First-principles data

formula & symmetry & case & theory & remark & result \\
\hline
tetragonal Hf$_3$Mn$_2$Ga & P4/mmm & - & r2SCAN meta-GGA & - & unscreened free-electron (Drude) plasma energy 3.38 eV; minimum unscreened plasma energy over polarizations 2.16 eV; lowest plasmon frequency 15.83 eV; α$_s$ (opaque sample) 48 %; VLT (10 nm film) 16 %; hyperbolic bandwidth 0.00 eV \\
triclinic NaTc$_{12}$Br$_{25}$ & P$\bar{1}$ & - & r2SCAN+rVV10 & - & number of 4d electrons per technetium atom in filled states 5.8; barycentre of the filled part of the Tc 4d band referenced to the valence band edge E$_v$ -2.99 eV; number of 4p electrons per bromine atom in filled states 5.3; barycentre of the filled part of the Br 4p band referenced to the valence band edge E$_v$ -2.67 eV \\
tetragonal Fe$_5$MoGe$_2$ & P$\bar{4}$m2 & - & DFT (PBEsol) & doubtful: two programs disagree under PBEsol & enthalpy of mixing ΔH$_{mix}$ from the Pm$\bar{3}$n end members Fe$_3$Ge and Mo$_3$Ge 76.62 meV/atom \\
monoclinic C$_4$H$_4$N$_2$S$_2$ & P2$_1$/c & - & r2SCAN+rVV10 & - & bulk elastic modulus 14 GPa \\
hexagonal Tm$_5$Ir$_3$ & P6$_3$/mcm & - & r2SCAN meta-GGA & - & CIELAB lightness L* 78; color coordinate a* 6; colour coordinate b* 1; C* (CIELAB color) 7 \\
hexagonal ErAgSn & P6$_3$mc & - & r2SCAN meta-GGA & - & mean Bader charge on erbium atoms 1.58 e; mean Bader charge on silver atoms -0.79 e; mean Bader charge on tin atoms -0.78 e \\
IrZnBa$_{3}$O$_{6}$ & C2/c & - & r2SCAN meta-GGA & - & saturation magnetization 0.068 T \\
triclinic Co(VO)$_2$(PO$_4$)$_2$·4H$_2$O & P$\bar{1}$ & - & HSE06 hybrid DFT & - & maximum absolute site-projected moment within Co spheres 2.64 μB; maximum absolute site-projected moment within V spheres 0.72 μB \\
ilmenite-type ZnTiO$_3$ & - & conduction electrons & r2SCAN with spin–orbit coupling & - & Seebeck coefficient S at T = 300 K and doping concentration 1e+18 cm⁻³ -809 μV/K; Seebeck coefficient S at T = 300 K and doping concentration 1e+19 cm⁻³ -611 μV/K; Seebeck coefficient S at T = 300 K and doping concentration 1e+20 cm⁻³ -412 μV/K; Seebeck coefficient S at T = 300 K and doping concentration 1e+21 cm⁻³ -214 μV/K \\
hexagonal La$_3$AuAl$_3$Ge$_2$ & P$\bar{6}$2m & - & r2SCAN meta-GGA & - & formation energy from the elements -0.74 eV atom⁻¹ \\
hexagonal perovskite barium nickel trioxide & - & Ba 3d core-level photoemission, reference: barium, in space group 229 & r2SCAN meta-GGA & - & binding energy relative to the valence band maximum 778.27 eV; binding energy shift ΔE$_B$ -2.23 eV; initial-state core-level shift -4.03 eV; core-level shift due to final-state effects 1.80 eV \\
Ti6GaC4 & Cmcm & - & r2SCAN meta-GGA & - & number of 3d electrons per titanium atom in filled states 2.8; Ti 3d-band center vs. E$_F$ (occupied states) -2.49 eV; number of 4s electrons per gallium atom in filled states 1.2; Ga 4s-band center vs. E$_F$ (occupied states) -6.68 eV; number of 4p electrons per gallium atom in filled states 2.6; Ga 4p-band center vs. E$_F$ (occupied states) -2.18 eV \\
hexagonal La$_3$Mg$_3$Pt$_2$Cu & P$\bar{6}$2m & - & r2SCAN meta-GGA & - & a-axis plasma energy 2.9 eV; plasma energy along the c axis 4.4 eV \\
monoclinic KNaAgCl$_3$ & P2$_1$/m & - & r2SCAN meta-GGA & - & r2SCAN E$_g$ w/o SOC 2.95 eV \\
orthorhombic Sr$_2$SnS$_4$ & Ama2 & sulfur-on-tin antisite defect & r2SCAN+rVV10 with HSE06 band edges & further charges may be stable & E(0/+2) - E$_{VBM}$ 1.18 eV; E$_{CBM}$ - E(0/+2) 2.43 eV; E(-2/0) - E$_{VBM}$ 2.13 eV; E$_{CBM}$ - E(-2/0) 1.48 eV \\
orthorhombic ordered In$_{0.2}$Ga$_{0.4}$Al$_{0.4}$Sb & Imm2 & - & DFT (PBEsol) & - & theoretical lowest direct band-gap energy E$_{dir}$ 0.414 eV \\